Simulation summary

Within DFT (HSE06), Bi2CuFeO6 (R3) is found to have a HSE06 generalized Kohn–Sham gap underlying the G₀W₀ calculation of 1.28 eV.